P63/mmc Hf(0001) on Pm-3m FeNi3(111)
functional: r²SCAN+rVV10
work of separation: 4.81 J/m²
shortest film–substrate distance: 2.43 Å
interfacial contact potential: -0.60 eV

monoclinic BaPaZnP3 (P21/m, #11)
functional: r²SCAN + SOC
valence-band spin splitting: 0.00 meV
valence-band spin-splitting coefficient α: 0.00 eV Å
conduction-band spin splitting: 0.00 meV
spin-splitting coefficient αCB: 0.00 eV Å

orthorhombic Ca5Ge2As6 (Pbam, #55)
functional: r2SCAN
minimum Ge–As interatomic distance: 2.43 Å
minimum Ca–As interatomic distance: 2.93 Å

T′-neodymium cuprate (I4/mmm, #139), at a temperature of 300 K
functional: r2SCAN
phononic part of the thermal conductivity: 7.3 W m-1 K-1
isotopically pure κph: 7.4 W m-1 K-1
lattice thermal conductivity of a polycrystal with 100 nm grains: 5.3 W m-1 K-1
lattice contribution to the thermal diffusivity: 2.9 mm²/s
isochoric heat capacity per unit volume: 2.53 MJ/(m³ K)
heat-capacity-weighted relative anharmonic linewidth (% of phonon frequency): 2.6